DFT results

formula & space group & method & remark & result \\
\hline
MgAgGaTe$_{3}$ (magnesium silver gallium telluride) & Cm & HSE & - & conventional cell volume (Z = 2) 383.4 Å³; volume per atom 31.95 Å³ \\
intermetallic AuAl & P2$_{1}$/m & PET-OMAD-S (machine-learned potential) & doubtful: it relaxed to a cell whose proportions differ from the given one's by over 8% & conventional cell volume (Z = 4) 136.0 Å³ \\
MgK$_{2}$BrClI$_{2}$ & Immm & HSE & - & unit-cell volume (14 atoms) 482.2 Å³ \\
Ba$_{2}$SnTe$_{3}$ (barium tin telluride) & C2/c & r²SCAN & - & unit cell volume 986.5 Å³; number of atoms in the cell 24 \\
MgLa$_{2}$ZrO$_{6}$ (magnesium lanthanum zirconium oxide) & R3 & r²SCAN & doubtful & unit cell volume (hexagonal axes) 395.7 Å³; number of formula units Z 3 \\
RbKZn$_{2}$P$_{2}$ (rubidium potassium zinc phosphide) & P-3m1 & r²SCAN & - & conventional cell volume 150.8 Å³; number of formula units Z 1 \\
AgBGeSe4 & I-4 & HSE & - & conventional cell volume 327.8 Å³; number of formula units Z 2 \\
C$_{24}$F$_{16}$N$_{2}$ & P2$_{1}$/c & SevenNet-l3i5+D3(BJ) (machine-learned potential) & - & conventional cell volume (84 atoms) 1014 Å³; volume per atom 12.08 Å³ \\
intermetallic CoAg$_{2}$Cu & Pmm2 & PET-OMat-S (machine-learned potential) & - & unit cell volume 59.07 Å³; number of atoms in the cell 4; volume per atom 14.77 Å³ \\
Ga$_{2}$ZnGeO$_{6}$ & P-3m1 & MACE-MPA-0+D3(BJ) (machine-learned potential) & - & volume of the unit cell (Z = 1) 111.8 Å³ \\
intermetallic LiCu$_{4}$In & F-43m & r²SCAN & - & unit cell volume 332.9 Å³; number of atoms in the cell 24 \\
intermetallic Ag$_{2}$CuIn & F-43m & WC & - & volume of the unit cell (16 atoms) 268.0 Å³ \\